DFT results

crystal	symmetry	case	theory	remark	result
Mg2Hg2S2SeTe	Cm	-	r2SCAN meta-GGA	doubtful	hole effective mass (harmonic mean over directions) 0.495 m0
Pb2Sn2HgS5	Cm	+1.5% biaxial strain in the (001) plane	GGA-PBEsol	doubtful: the gap is so narrow that the bands may be inverted	hole effective mass (harmonic mean over directions) 0.246 m0
SrB2PbO6	R-3	-	GGA-PBEsol	-	hole effective mass (harmonic mean over directions) 2.325 m0
Li2BaSiO4	I-42m	+1% biaxial strain in the (100) plane	r2SCAN meta-GGA	doubtful	hole effective mass (harmonic mean over directions) 1.271 m0
RbY2TlSe4	P-6m2	-	GGA-PBEsol	-	hole effective mass (harmonic mean over directions) 0.601 m0; Voigt–Reuss–Hill shear modulus 23.87 GPa; VRH Young's modulus 60.12 GPa; elastic modulus C11 71.91 GPa; elastic modulus C12 25.87 GPa
Ga5Al2P4As3	R3m	-	rev-vdW-DF2	-	hole effective mass (harmonic mean over directions) 0.188 m0
C22H12Te4	P-1	-	PBEsol+D3(BJ)	doubtful	hole effective mass (harmonic mean over directions) 2.428 m0
CH4N2S	P2_1/c	under 8 GPa	HISS	doubtful	hole effective mass (harmonic mean over directions) 1.398 m0
ScAl2N3	Imm2	-	r2SCAN meta-GGA	-	hole effective mass (harmonic mean over directions) 2.138 m0
Ba2LaTaS6	R-3	-	r²SCAN+D3(BJ)	doubtful	hole effective mass (harmonic mean over directions) 0.490 m0
Rb2KNbO4	I-42m	-	GGA-PBEsol	-	hole effective mass (harmonic mean over directions) 2.924 m0; Voigt–Reuss–Hill shear modulus 9.11 GPa; VRH Young's modulus 24.95 GPa; elastic modulus C11 39.43 GPa; elastic modulus C12 24.71 GPa
BeZn3TeS3	Amm2	-	GGA-PBEsol	-	hole effective mass (harmonic mean over directions) 0.333 m0; Voigt–Reuss–Hill shear modulus 35.57 GPa; VRH Young's modulus 91.69 GPa; median optical transition energy E_med 5.718 eV; νH 0.289
BaAu2HfSe3S	P1	-	r2SCAN meta-GGA	-	hole effective mass (harmonic mean over directions) 0.632 m0; Voigt–Reuss–Hill shear modulus 8.63 GPa; VRH Young's modulus 23.37 GPa; νH 0.354; longitudinal wave speed cL in a polycrystal 2.317 km/s
ScSbO4	P2_1/c	-	r²SCAN+D3(BJ)	-	hole effective mass (harmonic mean over directions) 1.831 m0
ScInAl2N4	C2/m	-	LAK	doubtful	hole effective mass (harmonic mean over directions) 0.600 m0
Ba2HFBr2	P-4m2	-	GGA-PBEsol	-	hole effective mass (harmonic mean over directions) 1.874 m0; Voigt–Reuss–Hill shear modulus 18.68 GPa; VRH Young's modulus 48.37 GPa; elastic modulus C11 67.48 GPa; elastic modulus C12 24.61 GPa